* Fe2NiPt in P4/mmm: DFT-r2SCAN magnetization 1.64 T, Fermi-level spin polarization -51 % [experiment: Fe2NiPt (L1_0, P4/mmm): saturation magnetisation 1.66 T (film on MgO, nominal 25 at.% Ni, SQUID magnetometry)]
* Cr3MnSe8 in R-3m: r2SCAN+rVV10 magnetization 0.46 T, Fermi-level spin polarization 52 %
* CF2NaO3Yb in Pnma: DFT-r2SCAN magnetization 0.12 T
* As2CeCsCu2 in P-3m1: DFT-r2SCAN magnetization 0.079 T, Fermi-level spin polarization 64 %
* CrNiPtV in Pmmm: DFT-r2SCAN magnetization 0.33 T, Fermi-level spin polarization 3 %
* B6CrO18Sr6Y in R-3: r2SCAN+U magnetization 0.089 T
* Fe4Pt2Rh3 in C2/m: DFT-r2SCAN magnetization 1.55 T, Fermi-level spin polarization -54 %
* AlHf2V in P4/mmm: DFT-r2SCAN magnetization 0.29 T, Fermi-level spin polarization -67 %
* Eu3InO in Pm-3m: r2SCAN+rVV10 magnetization 2.00 T, Fermi-level spin polarization 37 %
* Ag3O12Rh4Sr in Im-3: DFT-r2SCAN magnetization 0.041 T, Fermi-level spin polarization -55 %
* B2Fe2Rh5Zn in P4/mbm: DFT-r2SCAN magnetization 0.84 T, Fermi-level spin polarization -38 %
* AmCsTe2 in R-3m: r2SCAN+rVV10 magnetization 0.43 T, Fermi-level spin polarization 100 %